1. MgHg2Te3 [I-4m2, No. 119]: PET-OMAD-S (machine-learned potential) lowest zone-centre optic mode frequency (negative when imaginary) 10.91 cm^-1
2. NaTbTl4Pb2 [I4/mmm, No. 139]: PBEsol density 10.94 g/cm^3, density of states at the Fermi level 0.44 per eV per atom
3. LiPSe2 [Cc, No. 9]: HSE06 calculated band gap 1.59 eV
4. A-site-ordered BaLaMn2O6: PBEsol+DMFT at 600 K relative DMFT spectral weight of the magnetic ions at the poorer gap edge (taken as 0 for no gap or a gap set by a wide band) 0.0 %, site-averaged persistent magnetic moment μ_Mn in DMFT 3.4 μ_B
5. rock-salt ZrC [Fm-3m], +3% biaxial strain in the (001) plane, other dimensions held: LDA density of states N(E) averaged over approximately E_F ± 0.2 eV 0.154 states/eV per atom, Fermi velocity averaged over the Fermi surface 5.408 10⁵ m/s, strain energy 38.44 meV per atom, average in-plane stress (tensile positive) 15.97 GPa
6. CaCo2PdO6 [C2/m], temperature: 300: r2SCAN largest principal value of the r2SCAN BTE lattice thermal conductivity tensor at 300 K 34.04 W/(m K), r2SCAN phonon thermal conductivity κ_ph in the direction of poorest heat conduction at 300 K 6.12 W/(m K), ratio of the largest to the smallest principal lattice thermal conductivity at 300 K calculated with r2SCAN 5.6, average lattice thermal conductivity κ_L at 300 K without isotope scattering (Boltzmann transport equation, r2SCAN) 23.21 W/(m K), r2SCAN average phonon linewidth-to-frequency ratio at 300 K 0.6 %, four-phonon contribution to the total scattering rate of heat-carrying phonons at 300 K (BTE, r2SCAN) 5 %
7. Rb3VCl6 [R-3m, No. 166]: r2SCAN+U ΔE_f -1.96 eV/atom
8. Cs6WO6 [R-3]: r2SCAN magnetization M 0.00 μB per atom
9. NaCl-type ScAs: PBEsol bulk modulus B_0 93 GPa
10. Cs2BrCl5 [R-3m, No. 166]: r2SCAN+rVV10 density 3.47 g/cm^3, E_hull (compound itself excluded from the hull) -1 meV per atom, cohesive energy E_c 2.54 eV/atom
11. CoGa2 [P4/mmm, No. 123]: r2SCAN largest atomic magnetic moment 0.07 μ_B, magnetic polarization J 0.02 T, absolute value of the spin polarization at E_F 4 %, energy of the lowest non-ferromagnetic order relative to the ferromagnetic state 0.0 meV per magnetic atom
12. Ba2AlGaSi2H2 [Cm, No. 8]: PBEsol hole effective mass (harmonic mean over directions) 0.654 m_0, Voigt–Reuss–Hill shear modulus 41.77 GPa, VRH Young's modulus 99.37 GPa, largest normal-mode wavenumber at the simulation cell's Brillouin-zone center 1260 cm^-1, energy relative to the composition-weighted average of BaGaSiH and BaAlSiH in their P3m1 forms 1.000 meV per atom, VRH Poisson's ratio 0.189